Calculated properties

hexagonal close-packed Zr, at 2 GPa by DFT (PBEsol) -> lowest zone-center optical phonon frequency (negative if imaginary) 64.56 cm⁻¹, phonon-limited in-plane resistivity ρ$_{ab}$ at room temperature 53.14 μΩ-cm, phonon-limited resistivity along the c axis at room temperature 42.94 μΩ-cm, EPC constant λ 0.741, mean free path l$_{e}$ of conduction electrons at room temperature 3.038 nm [observed: Zr (P63/mmc) at ambient pressure: resistivity = 41 μΩ cm (293 K, soft), resistivity = 42.4 μΩ cm (295 K); Zr (hcp, P63/mmc) at ambient pressure: electron–phonon coupling constant = 0.41]
HfC [Fm-3m], on the lattice of TaC by DFT (PBEsol) -> electronic density of states near the Fermi level (within about 0.2 eV) 0.137 states/eV per atom
zinc blende CuCl, started as zinc blende by PBE0 -> calculated E$_{g}$ (direct) 2.456 eV [observed: band gap = 3.4 eV (direct)]
CuAu-ordered CuGaSe$_{2}$ by HSE06 hybrid DFT -> calculated lowest direct bandgap 0.95 eV, density ρ 5.47 g/cc, ΔE vs. competing phases 13 meV atom⁻¹ [observed: CuGaSe2 (chalcopyrite, I-42d): band gap = 1.66 eV, density = 5.56 g/cm³]
InP (dopant: Cd, doping density: 10^16/cm³, growth: 1000 °C at anion share 0.35) by r2SCAN -> log₁₀(p/cm⁻³) 16.00, log10(compensating charge concentration [cm^-3]) 12.82, log10 concentration at the solubility limit (at./cm³) 19.72, thermodynamic supersaturation -1.27 eV
hexagonal Y$_{2}$O$_{3}$ [P$\bar{3}$m1] by rSCAN -> m$_{e}$* 0.79 m_e
VTeS [P21/m] by r2SCAN meta-GGA -> volume per atom 23.8 Å³/atom
Au1 Rb1 Te1 [Pmma] by DFT (PBE) -> formation energy -0.69 eV atom⁻¹
K2NiF4-type Rb2MgF4 [I4/mmm] by the Bethe-Salpeter equation (on r2SCAN's bands) -> BSE binding energy of the lowest singlet exciton 1.595 eV, energy offset ΔE of the lowest optically bright exciton from the lowest singlet state 0.000 meV, energy difference ΔE between the first non-dark singlet state and the lowest singlet state 0.000 meV, total oscillator strength per unit volume of the lowest-energy bright exciton 4.43 per nm³, oscillator strength f of the lowest-energy bright exciton, maximized over light polarization 6.6 per nm³, ΔE$_{ST}$ 221.7 meV
LaAg [Pm-3m], on the lattice of LaZn by rSCAN -> electronic density of states near the Fermi level (within about 0.2 eV) 0.887 states/eV per atom, ⟨v$_{F}$⟩ 5.293 10⁵ m/s
F5 I3 Si1 [Cm] by r2SCAN+D4 -> density ρ 3.61 g/cc, ΔE vs. competing phases 82 meV atom⁻¹
Ca2 Co1 O4 [I4/mmm] by r2SCAN meta-GGA -> density ρ 4.29 g/cc, ΔE vs. competing phases 32 meV atom⁻¹, atomization energy per atom 5.23 eV atom⁻¹, DOS at the Fermi level 0.30 per eV per atom